Computed values

Within r²SCAN+U+rVV10, W2NCl8 [P-1] is found to have a constant-volume specific heat capacity at 298 K of 0.369 J/(g K). Within r²SCAN+rVV10, Ba2BiAlS5 [Pnma] is found to have a modulus of rigidity of 21.2 GPa, a Young modulus of 53.1 GPa, a Poisson's ratio σ of 0.25, a theoretical density of 4.62 g/cm³, an incompressibility K of 34.2 GPa and a Ranganathan–Ostoja-Starzewski anisotropy index of 0.90. Sc2PtIn [P4/mmm] was studied in r2SCAN meta-GGA, where its avg. Bader vol. (Sc) equals 11.6 Å³, its avg. Bader vol. (Pt) equals 27.4 Å³ and its avg. Bader vol. (In) equals 30.1 Å³. CaY2Pt3 [P4/mmm] (on the lattice of CaSc2Pt3) was studied in DFT (PBEsol), where its DOS near EF (about ±0.2 eV) equals 0.426 states/eV per atom.